HSE06 with spin–orbit coupling gives 3R-MoSe2 (R3m) an undoped conductivity σ divided by scattering time τ at 900 K of 0.0022 ×10¹⁸ per Ω m s.

r2SCAN with spin–orbit coupling gives Y2RhSbO7 (Imma) an a-axis electrical conductivity per relaxation time σ/τ of the undoped material at 900 K of 0.0014 ×10¹⁸ per Ω m s, an intrinsic b-axis conductivity normalised by the relaxation time τ at 900 K of 0.0012 ×10¹⁸ per Ω m s and a conductivity-to-relaxation-time ratio (undoped, c direction, 900 K) of 0.0014 ×10¹⁸ per Ω m s.

HSE06 with spin–orbit coupling predicts that Ni3Ti-type HfPd3 has an undoped conductivity σ divided by scattering time τ at 300 K of 180 ×10¹⁸ per Ω m s, an undoped conductivity σ divided by scattering time τ at 600 K of 180 ×10¹⁸ per Ω m s and an undoped conductivity σ divided by scattering time τ at 900 K of 180 ×10¹⁸ per Ω m s.

HSE06 with spin–orbit coupling predicts that LaMg3Sb3 (R-3) has an a-axis electrical conductivity per relaxation time σ/τ of the undoped material at 600 K of 0.00070 ×10¹⁸ per Ω m s, an a-axis electrical conductivity per relaxation time σ/τ of the undoped material at 900 K of 0.029 ×10¹⁸ per Ω m s, a conductivity-to-relaxation-time ratio (undoped, c direction, 600 K) of 0.00075 ×10¹⁸ per Ω m s and a conductivity-to-relaxation-time ratio (undoped, c direction, 900 K) of 0.027 ×10¹⁸ per Ω m s.

HSE06 with spin–orbit coupling predicts that CsCu2Sc3Te6 (C2/m) has a relaxation-time-normalized conductivity at 300 K (undoped, third-highest principal value) of 7.4e-05 ×10¹⁸ per Ω m s, a relaxation-time-normalized conductivity at 600 K (undoped, third-highest principal value) of 0.020 ×10¹⁸ per Ω m s and a relaxation-time-normalized conductivity at 900 K (undoped, third-highest principal value) of 0.16 ×10¹⁸ per Ω m s.

HSE06 predicts that TbBi (Fm-3m) has an undoped conductivity σ divided by scattering time τ at 300 K of 120 ×10¹⁸ per Ω m s, an undoped conductivity σ divided by scattering time τ at 600 K of 120 ×10¹⁸ per Ω m s and an undoped conductivity σ divided by scattering time τ at 900 K of 120 ×10¹⁸ per Ω m s.

HSE06 with spin–orbit coupling predicts that Ge5Te4Se (C2/m) has a relaxation-time-normalized conductivity at 900 K (undoped, third-highest principal value) of 2.4 ×10¹⁸ per Ω m s.

r2SCAN with spin–orbit coupling gives BiSb7Te12 (C2/m) (remark: The undoped crystal's own electrons and holes change the coefficient by 10 μV/K or more up to 10¹⁸ per cm³ at 300 K, up to 10¹⁹ at 600 K and up to 10²⁰ at 900 K, and the second set's often at heavier doping and lower temperature too. Those values hang on the gap, and on giving electrons and holes the same relaxation time. r2SCAN usually makes a gap too narrow. In the DFT code and without spin-orbit coupling, HSE06 gives these bands a gap of 0.48 eV) an undoped conductivity σ divided by scattering time τ at 300 K of 0.23 ×10¹⁸ per Ω m s, an undoped conductivity σ divided by scattering time τ at 600 K of 2.3 ×10¹⁸ per Ω m s and an undoped conductivity σ divided by scattering time τ at 900 K of 6.0 ×10¹⁸ per Ω m s.

r2SCAN with spin–orbit coupling gives Ag3SbSe2S2 (C2) (remark: The undoped crystal's own electrons and holes change the coefficient by 10 μV/K or more up to 10¹⁸ per cm³ at 600 K and up to 10¹⁹ at 900 K, and the second set's often at heavier doping and lower temperature too. Those values, of which some even have their sign reversed, hang on the gap, and on giving electrons and holes the same relaxation time. r2SCAN usually makes a gap too narrow. HSE06 gives these bands a gap of 1.07 eV) a σ/τ in the direction of maximum conductivity at zero doping and T = 300 K of 3.8e-05 ×10¹⁸ per Ω m s, a σ/τ in the direction of maximum conductivity at zero doping and T = 600 K of 0.023 ×10¹⁸ per Ω m s, a σ/τ in the direction of maximum conductivity at zero doping and T = 900 K of 0.26 ×10¹⁸ per Ω m s, a second-highest principal conductivity over scattering time at 300 K without doping of 1.9e-05 ×10¹⁸ per Ω m s, a second-highest principal conductivity over scattering time at 600 K without doping of 0.014 ×10¹⁸ per Ω m s and a second-highest principal conductivity over scattering time at 900 K without doping of 0.18 ×10¹⁸ per Ω m s.

r2SCAN with spin–orbit coupling predicts that BaZnAsF (P4/nmm) (remark: The undoped crystal's own electrons and holes change the coefficient by 10 μV/K or more up to 10¹⁸ per cm³ at 600 K and up to 10¹⁹ at 900 K, and the second set's often at heavier doping and lower temperature too. Those values, of which some even have their sign reversed, hang on the gap, and on giving electrons and holes the same relaxation time. r2SCAN usually makes a gap too narrow. HSE06 gives these bands a gap of 0.91 eV) has an a-axis electrical conductivity per relaxation time σ/τ of the undoped material at 300 K of 0.00025 ×10¹⁸ per Ω m s, an a-axis electrical conductivity per relaxation time σ/τ of the undoped material at 600 K of 0.081 ×10¹⁸ per Ω m s, an a-axis electrical conductivity per relaxation time σ/τ of the undoped material at 900 K of 0.70 ×10¹⁸ per Ω m s, a conductivity-to-relaxation-time ratio (undoped, c direction, 300 K) of 9.8e-06 ×10¹⁸ per Ω m s, a conductivity-to-relaxation-time ratio (undoped, c direction, 600 K) of 0.0022 ×10¹⁸ per Ω m s and a conductivity-to-relaxation-time ratio (undoped, c direction, 900 K) of 0.014 ×10¹⁸ per Ω m s.

r2SCAN with spin–orbit coupling gives alpha-PtO2 (P-3m1) an undoped conductivity σ divided by scattering time τ at 900 K of 0.00086 ×10¹⁸ per Ω m s.

HSE06 with spin–orbit coupling gives CdZnSi2As4 (I-4) an a-axis electrical conductivity per relaxation time σ/τ of the undoped material at 900 K of 0.00021 ×10¹⁸ per Ω m s and a conductivity-to-relaxation-time ratio (undoped, c direction, 900 K) of 0.00018 ×10¹⁸ per Ω m s.

HSE06 with spin–orbit coupling gives TaB (Cmcm) an a-axis electrical conductivity per relaxation time σ/τ of the undoped material at 300 K of 320 ×10¹⁸ per Ω m s, an a-axis electrical conductivity per relaxation time σ/τ of the undoped material at 600 K of 320 ×10¹⁸ per Ω m s, an a-axis electrical conductivity per relaxation time σ/τ of the undoped material at 900 K of 320 ×10¹⁸ per Ω m s, an intrinsic b-axis conductivity normalised by the relaxation time τ at 300 K of 480 ×10¹⁸ per Ω m s, an intrinsic b-axis conductivity normalised by the relaxation time τ at 600 K of 480 ×10¹⁸ per Ω m s and an intrinsic b-axis conductivity normalised by the relaxation time τ at 900 K of 480 ×10¹⁸ per Ω m s.

r2SCAN with spin–orbit coupling predicts that CaIn2 (P63/mmc) (remark: The undoped crystal's own electrons and holes change the coefficient by 10 μV/K or more up to 10²⁰ per cm³ at 300 K, up to 10²¹ at 600 K and up to 10²¹ at 900 K, and the second set's often at heavier doping and lower temperature too. Those values, of which some even have their sign reversed, hang on the overlap, and on giving electrons and holes the same relaxation time. r2SCAN can close a real gap. HSE06 gives these bands no gap) has an a-axis electrical conductivity per relaxation time σ/τ of the undoped material at 300 K of 100 ×10¹⁸ per Ω m s, an a-axis electrical conductivity per relaxation time σ/τ of the undoped material at 600 K of 100 ×10¹⁸ per Ω m s, an a-axis electrical conductivity per relaxation time σ/τ of the undoped material at 900 K of 110 ×10¹⁸ per Ω m s, a conductivity-to-relaxation-time ratio (undoped, c direction, 300 K) of 44 ×10¹⁸ per Ω m s, a conductivity-to-relaxation-time ratio (undoped, c direction, 600 K) of 46 ×10¹⁸ per Ω m s and a conductivity-to-relaxation-time ratio (undoped, c direction, 900 K) of 50 ×10¹⁸ per Ω m s.

HSE06 with spin–orbit coupling gives In2GeS (I-42d) an a-axis electrical conductivity per relaxation time σ/τ of the undoped material at 600 K of 0.0088 ×10¹⁸ per Ω m s, an a-axis electrical conductivity per relaxation time σ/τ of the undoped material at 900 K of 0.15 ×10¹⁸ per Ω m s, a conductivity-to-relaxation-time ratio (undoped, c direction, 600 K) of 0.0097 ×10¹⁸ per Ω m s and a conductivity-to-relaxation-time ratio (undoped, c direction, 900 K) of 0.16 ×10¹⁸ per Ω m s.

HSE06 with spin–orbit coupling gives Zn2SnGeAs4 (I-4) an undoped conductivity σ divided by scattering time τ at 600 K of 0.0010 ×10¹⁸ per Ω m s and an undoped conductivity σ divided by scattering time τ at 900 K of 0.026 ×10¹⁸ per Ω m s.

HSE06 with spin–orbit coupling predicts that Y3Pd2Si3 (Cmcm) has a conductivity-to-relaxation-time ratio (undoped, c direction, 300 K) of 49 ×10¹⁸ per Ω m s, a conductivity-to-relaxation-time ratio (undoped, c direction, 600 K) of 50 ×10¹⁸ per Ω m s and a conductivity-to-relaxation-time ratio (undoped, c direction, 900 K) of 51 ×10¹⁸ per Ω m s.

r2SCAN with spin–orbit coupling predicts that Be2Sn2AsP3 (C2) (remark: The undoped crystal's own electrons and holes change the coefficient by 10 μV/K or more up to 10¹⁸ per cm³ at 900 K, and the second set's often at heavier doping and lower temperature too. Those values hang on the gap, and on giving electrons and holes the same relaxation time. r2SCAN usually makes a gap too narrow. HSE06 gives these bands a gap of 1.44 eV) has a σ/τ in the direction of maximum conductivity at zero doping and T = 600 K of 0.00029 ×10¹⁸ per Ω m s, a σ/τ in the direction of maximum conductivity at zero doping and T = 900 K of 0.017 ×10¹⁸ per Ω m s, a second-highest principal conductivity over scattering time at 600 K without doping of 0.00026 ×10¹⁸ per Ω m s, a second-highest principal conductivity over scattering time at 900 K without doping of 0.015 ×10¹⁸ per Ω m s, a relaxation-time-normalized conductivity at 600 K (undoped, third-highest principal value) of 9.9e-05 ×10¹⁸ per Ω m s and a relaxation-time-normalized conductivity at 900 K (undoped, third-highest principal value) of 0.0063 ×10¹⁸ per Ω m s.

r2SCAN with spin–orbit coupling predicts that CuTaF6 (R-3) (remark: The undoped crystal's own electrons and holes change the coefficient by 10 μV/K or more up to 10¹⁹ per cm³ at 900 K, and the second set's often at heavier doping and lower temperature too. Those values hang on the gap, and on giving electrons and holes the same relaxation time. r2SCAN usually makes a gap too narrow. HSE06 gives these bands a gap of 2.69 eV; The holes are so heavy that they may hop rather than move in bands, which the calculation assumes) has an undoped conductivity σ divided by scattering time τ at 600 K of 0.00017 ×10¹⁸ per Ω m s and an undoped conductivity σ divided by scattering time τ at 900 K of 0.011 ×10¹⁸ per Ω m s.

HSE06 with spin–orbit coupling gives Sr2GeN2 (Cmce) a conductivity-to-relaxation-time ratio (undoped, c direction, 300 K) of 2.4 ×10¹⁸ per Ω m s, a conductivity-to-relaxation-time ratio (undoped, c direction, 600 K) of 4.6 ×10¹⁸ per Ω m s and a conductivity-to-relaxation-time ratio (undoped, c direction, 900 K) of 6.6 ×10¹⁸ per Ω m s.